First-principles data

r2SCAN gives monoclinic PtNiCo₆ in #12 a magnetic polarization J of 1.58 T and a spin polarization P at the Fermi energy of -65 %.